compound & symmetry & theory & remark & result \\
\hline
Ti6C2N & C2/m & DFT-r2SCAN & - & cell volume (Z = 8) 938.2 Å³ \\
TiPdSi & F-43m & DFT (LDA) & - & cell volume 191.9 Å³; number of formula units Z 4 \\
Rb4SrMgZn2F12 & I4/mmm & DFT-PBEsol & - & cell volume (40 atoms) 609.1 Å³ \\
LaY2Au2 & P4/mbm & DFT-r2SCAN & - & cell volume (Z = 2) 264.3 Å³ \\
Mn3CoSi4 & R3 & DFT-r2SCAN & - & cell volume (hexagonal axes) 276.0 Å³; number of atoms in the cell 24 \\
Sc3Al2N5 & I4/mmm & PET-OMAD-S (machine-learned potential) & - & cell volume 202.6 Å³; number of formula units Z 2; volume per atom 10.13 Å³ \\
Sc5Zn4Al & P4/mmm & HSE12s & - & cell volume 191.1 Å³; number of atoms in the cell 10; volume per atom 19.11 Å³ \\
SnGeSSe & R3m & vdW-DF-cx & doubtful: it relaxed to a cell whose proportions differ from the given one's by over 8% & cell volume (hexagonal axes) 278.1 Å³; number of atoms in the cell 12 \\
ZnInTe & Amm2 & r2SCAN+rVV10 & - & cell volume (150 atoms) 4132 Å³; volume per atom 27.55 Å³ \\
Ni3AuCu2Sn2 & Pm & PET-OMat-S (machine-learned potential) & - & cell volume 115.4 Å³; number of formula units Z 1; volume per atom 14.42 Å³ \\
Cu4CdSnS6 & P2/m & DFT-HSE06 & - & cell volume (12 atoms) 218.4 Å³ \\
BiBr3 & P63/m & PET-OMat-S (machine-learned potential) & doubtful: it relaxed to a cell whose proportions differ from the given one's by over 8% & cell volume 355.9 Å³; number of atoms in the cell 8 \\
Ti3Al3C5 & P63/mmc & SevenNet-0 (machine-learned potential) & - & cell volume 238.3 Å³; number of atoms in the cell 22 \\
PdSnTe2 & R-3m & SG4 & - & cell volume (hexagonal axes, Z = 3) 293.6 Å³ \\
MgGeP2 & I-42d & DFT-HSE06 & - & cell volume (Z = 4) 352.6 Å³ \\
Sn(NH3)Br2 & Cm & rev-vdW-DF2 & - & cell volume (14 atoms) 265.7 Å³ \\
Rb2KTaSe4 & Cmc21 & DFT-r2SCAN & - & cell volume (Z = 4) 1130 Å³ \\
Rb2PtS2 & Immm & DFT-r2SCAN & - & cell volume 264.2 Å³; number of atoms in the cell 10 \\
Ga3Al2Bi4Sb & P1 & DFT (LDA) & - & cell volume (Z = 1) 301.0 Å³; volume per atom 30.10 Å³ \\
FePtNi6 & Pmm2 & PET-OMat-S (machine-learned potential) & - & cell volume 92.73 Å³; number of formula units Z 1 \\
Ca3PdAl3Ge2 & P-62m & r2SCAN+SOC & - & cell volume 183.6 Å³; number of formula units Z 1 \\
K2LiBi & Cmcm & WC & - & cell volume 587.7 Å³; number of formula units Z 4 \\
LiTe & P-1 & DFT-r2SCAN & - & cell volume (4 atoms) 111.3 Å³; volume per atom 27.82 Å³ \\
Cs2AuCuTe2 & C2/m & r2SCAN+D4 & - & cell volume (12 atoms) 513.1 Å³; volume per atom 42.76 Å³ \\